DFT results

Ag2TaNbO6 (R3) / PBEsol / conventional cell volume (hexagonal axes) 359.5 Å³ / number of formula units Z 3 / volume per atom 11.98 Å³
SrMg5Pd2 (Immm) / r2SCAN+D3(BJ) / conventional cell volume (16 atoms) 357.4 Å³
Mo4Si7 (P-4c2) / r2SCAN / conventional cell volume 634.0 Å³ / number of atoms in the cell 44
NaTiSe4 (P2_1/c) / r2SCAN / conventional cell volume (48 atoms) 1193 Å³
AuCu3-type LuGa3 / LDA / conventional cell volume (Z = 1) 67.94 Å³
Pt3Pb2Te2 (R-3m) / r2SCAN / conventional cell volume (hexagonal axes, Z = 3) 502.3 Å³
K3TlAl4Te8 (Cc) / r2SCAN / conventional cell volume 2291 Å³ / number of atoms in the cell 64
ScPdCu2Ni2 (Imm2) / PBEsol / conventional cell volume (Z = 2) 153.5 Å³
PrNi2As2 (I4/mmm) / r2SCAN / conventional cell volume 502.2 Å³ / number of formula units Z 6
GeZr2O6 (C2) / PBE / conventional cell volume (18 atoms) 389.4 Å³ / volume per atom 21.63 Å³
Cr2FeN (P63/mmc) / LDA / conventional cell volume 73.50 Å³ / number of formula units Z 2 / volume per atom 9.188 Å³
Li2PtH4 (I4/mmm) / r2SCAN / conventional cell volume (Z = 2) 132.9 Å³ / volume per atom 9.490 Å³